DFT results

Q: What does HISS give for Hf3Co6B3Si2Ge (Fmm2, no. 42)?
A: The unit cell volume is 687.4 Å³, the number of atoms in the cell is 60 and the volume per atom is 11.46 Å³.

Q: What does r2SCAN give for CaAu4Al8 (I4/mmm, no. 139)?
A: The volume of the unit cell is 451.8 Å³ and the number of atoms in the cell is 26.